First-principles data

AgCa2Si [Fm-3m] was studied in LDA, where its unit-cell volume equals 349.8 Å³, its number of formula units Z equals 4 and its volume per atom equals 21.86 Å³.

Within BEEF-vdW, La3Se4 [I-43d] is found to have a unit-cell volume of 769.7 Å³ and a number of atoms in the cell of 28.

CrPtS4 [P2/m] was studied in rev-vdW-DF2, where its unit-cell volume equals 104.9 Å³ and its number of atoms in the cell equals 6.

CdCuRa2 [Pmmm] was studied in r²SCAN, where its unit-cell volume (Z = 4) equals 638.2 Å³.

Within vdW-DF3-opt2, Ag2IrHf [P4/mmm] is found to have a unit-cell volume (Z = 1) of 68.25 Å³ and a volume per atom of 17.06 Å³.

CrMo3C3 [Pmmn] was studied in r²SCAN, where its unit-cell volume equals 149.5 Å³ and its number of formula units Z equals 2.

Within r2SCAN+rVV10, CrGdAs30Te16Se32 [Cm] is found to have a unit-cell volume (160 atoms) of 4158 Å³.

Within HISS, Zr2Hf [P6/mmm] is found to have a unit-cell volume of 68.60 Å³, a number of atoms in the cell of 3 and a volume per atom of 22.87 Å³.

Within r²SCAN, RhScY2Se6 [P21/c] is found to have a unit-cell volume (20 atoms) of 455.8 Å³.

IrNiY6 [Pmc21] was studied in r²SCAN, where its unit-cell volume equals 432.0 Å³ and its number of formula units Z equals 2.

TiHfGe2O8 [I-4] was studied in PBE, where its unit-cell volume equals 245.7 Å³ and its number of formula units Z equals 2.

Cd3HgSTe3 [P3m1] was studied in LDA, where its unit-cell volume equals 247.5 Å³ and its number of atoms in the cell equals 8.

Within PBEsol, LuYGe2O7 [C2] is found to have a unit-cell volume of 302.2 Å³ and a number of formula units Z of 2.

VMn2Tl3F9 [P-3m1] was studied in r2SCAN+U, where its unit-cell volume equals 226.3 Å³ and its number of formula units Z equals 1.

AlGa2BSb4 [P3m1] was studied in PET-OMat-S (machine-learned potential), where its unit-cell volume (Z = 1) equals 216.7 Å³.

Within r²SCAN, Hf4Si2CO [P-3m1] is found to have a unit-cell volume of 120.1 Å³ and a number of formula units Z of 1.

SnK2BrClI4 [I4mm] was studied in PBEsol, where its unit-cell volume equals 674.9 Å³, its number of formula units Z equals 2 and its volume per atom equals 37.50 Å³.

CoY3La [Pm-3m] was studied in r²SCAN, where its unit-cell volume (Z = 1) equals 152.8 Å³.

Au2LuO4 [I41/a] was studied in PBEsol, where its unit-cell volume (28 atoms) equals 345.5 Å³ and its volume per atom equals 12.34 Å³.

Within LDA, AlInSbBi [Pmm2] is found to have a unit-cell volume of 130.5 Å³, a number of atoms in the cell of 4 and a volume per atom of 32.62 Å³.

Within MACE-MPA-0 (machine-learned potential), TlMo3Se3 [P63/m] is found to have a unit-cell volume (14 atoms) of 336.8 Å³.

NiCo2Ru [Cm] was studied in PBEsol, where its unit-cell volume (8 atoms) equals 88.91 Å³.

MgNaSb [F-43m] was studied in r²SCAN, where its unit-cell volume (Z = 4) equals 333.8 Å³.

Cu2SrGeS4 [I-42m] was studied in SevenNet-l3i5 (machine-learned potential), where its unit-cell volume equals 334.0 Å³, its number of atoms in the cell equals 16 and its volume per atom equals 20.88 Å³.

SnFeAs [Pmn21] was studied in r2SCAN+rVV10, where its unit-cell volume equals 112.0 Å³, its number of formula units Z equals 2 and its volume per atom equals 18.67 Å³.

ordered PbSnSTe0.75Se0.25 [Cm] was studied in PET-OMat-S (machine-learned potential) (remark: doubtful: the cells may differ in a second way, such as a distortion that only some of them made, so their differences needn't come from the stated change), where its unit-cell volume (32 atoms) equals 946.8 Å³.

Within HSE06, Pt3Ta [P21/m] is found to have a unit-cell volume of 247.7 Å³, a number of formula units Z of 4 and a volume per atom of 15.48 Å³.

SnPdTe [P213] was studied in r²SCAN, where its unit-cell volume (12 atoms) equals 283.9 Å³.

Ti3SnB [Pm-3m] was studied in r²SCAN, where its unit-cell volume (5 atoms) equals 79.70 Å³ and its volume per atom equals 15.94 Å³.

silicon monotelluride [Cmc21] was studied in rev-vdW-DF2, where its unit-cell volume equals 226.6 Å³ and its number of formula units Z equals 4.

Within r²SCAN, Zn5CdS4Te2 [Cm] is found to have a unit-cell volume of 560.3 Å³ and a number of atoms in the cell of 24.

Within PBEsol, La2SSe2 [C2/m] is found to have a unit-cell volume of 647.1 Å³, a number of atoms in the cell of 20 and a volume per atom of 32.36 Å³.